Computed values

Sn2Al3FeSc3 (P-62m, no. 189); r²SCAN; volume dependence of the magnetic moment, ∂ln m/∂ln V 2.45; bulk modulus under hydrostatic loading 84.2 GPa
Al2PtIrNi2Ti2 (P-4m2, no. 115); r²SCAN; volume dependence of the magnetic moment, ∂ln m/∂ln V 1.85
In4Sr9N (I4/m, no. 87); r²SCAN; volume dependence of the magnetic moment, ∂ln m/∂ln V 1.43; bulk modulus under hydrostatic loading 24.0 GPa
In4CuSc5 (P4/mmm, no. 123); r²SCAN; volume dependence of the magnetic moment, ∂ln m/∂ln V 0.17; bulk modulus under hydrostatic loading 74.9 GPa
MnP2S8 (P-1); r2SCAN+rVV10; volume dependence of the magnetic moment, ∂ln m/∂ln V 0.31; bulk modulus under hydrostatic loading 16.3 GPa
Co6ZrSi4 (P-6m2, no. 187); r²SCAN; volume dependence of the magnetic moment, ∂ln m/∂ln V 5.12; bulk modulus under hydrostatic loading 209 GPa
Ni2HfP2 (P-3m1, no. 164); r²SCAN; volume dependence of the magnetic moment, ∂ln m/∂ln V 2.58; bulk modulus under hydrostatic loading 174 GPa
Rh7Yb4As6 (Im-3m, no. 229); r²SCAN; volume dependence of the magnetic moment, ∂ln m/∂ln V -0.40; bulk modulus under hydrostatic loading 137 GPa